DFT results

| formula | symmetry | functional | shear modulus [GPa] | Young's modulus [GPa] |
|---|---|---|---|---|
| Ca2Pb | Pnma | DFT (r2SCAN) | 18 | 46 |